Calculated properties

BiFe(BO3)2 in R-3 by r²SCAN+U → cell volume (hexagonal axes) 325.5 Å³, number of formula units Z 3
NbIr2Co in P4/mmm by PET-OMat-S (machine-learned potential) → cell volume (Z = 1) 56.98 Å³
NbMo2WS8 in P-6m2 by LDA → cell volume 205.3 Å³, number of atoms in the cell 12
KY2NbO6 in C2/m by r²SCAN → cell volume 557.2 Å³, number of formula units Z 4
Na4CdOF4 in P42/m by r²SCAN → cell volume 493.2 Å³, number of formula units Z 4
BaTi3O6 in P4/mmm by PBE → cell volume 121.6 Å³, number of formula units Z 1, volume per atom 12.16 Å³
CdHgZn4Se6 in P3m1 by r²SCAN → cell volume 298.4 Å³, number of atoms in the cell 12
Sc2S2Te in I4/mmm by r²SCAN-L → cell volume (Z = 2) 234.0 Å³
Fr2KScI6 in Fm-3m by SCAN+rVV10 → cell volume (40 atoms) 1863 Å³
TaNb3C4 in Pm-3m by r²SCAN → cell volume 89.75 Å³, number of atoms in the cell 8
VTa2Mo in P4/mmm by WC → cell volume 63.63 Å³, number of atoms in the cell 4
NiPd3Ti4 in Cm by PBEsol → cell volume (16 atoms) 233.4 Å³, volume per atom 14.59 Å³
Cs3Li2I5 in Imm2 by r²SCAN+rVV10 → cell volume 816.0 Å³, number of formula units Z 2, volume per atom 40.80 Å³
Al3InN4 in C2/m by PBE → cell volume 154.5 Å³, number of atoms in the cell 16
BaWF8 in Pmma by r²SCAN → cell volume (20 atoms) 263.6 Å³
PdAu5 in Cmmm by PBEsol → cell volume (Z = 2) 198.7 Å³, volume per atom 16.56 Å³
Tl2TiW3O12 in C2 by r²SCAN → cell volume 545.8 Å³, number of formula units Z 2, volume per atom 15.16 Å³
Ni7Pt4 in P-1 by r²SCAN → cell volume (Z = 1) 138.3 Å³, volume per atom 12.57 Å³
HfTiTl4Al6 in Amm2 by r²SCAN → cell volume 495.6 Å³, number of formula units Z 2, volume per atom 20.65 Å³
Cs4CaPu3O12 in R-3 by r²SCAN+U → cell volume (hexagonal axes, Z = 3) 1028 Å³
YInCO in R-3m by PBEsol → cell volume (hexagonal axes, 24 atoms) 369.2 Å³
ScNi2 in Fd-3m by PBEsol → cell volume (Z = 8) 316.3 Å³
RuBiPb in Fdd2 by r²SCAN+rVV10+SOC → cell volume (Z = 16) 1150 Å³
Ca2ZnO3 in P-3m1 by rigid-ion Morse (force field) → cell volume 72.31 Å³, number of formula units Z 1
AuZn2Ga in P4/mmm by WC → cell volume 63.21 Å³, number of formula units Z 1, volume per atom 15.80 Å³
Fr3Cu3Sb2 in R-3m by r²SCAN → cell volume (hexagonal axes, Z = 3) 882.2 Å³, volume per atom 36.76 Å³
ZrPdPt in I4mm by r²SCAN+rVV10 → cell volume (Z = 2) 103.0 Å³, volume per atom 17.17 Å³
TiMoN2 in P-3m1 by PBE → cell volume (Z = 1) 39.60 Å³, volume per atom 9.900 Å³
Pt8Zr in I4/mmm by MACE-MPA-0 (machine-learned potential) → cell volume (18 atoms) 290.1 Å³
Mn3O4F2 in P-1 by r²SCAN+U → cell volume 185.9 Å³, number of formula units Z 2
NbCrB8 in C2/m by PBEsol → cell volume (Z = 2) 163.2 Å³, volume per atom 8.158 Å³
CaIrRu in Imma by PBEsol → cell volume 208.0 Å³, number of formula units Z 4, volume per atom 17.33 Å³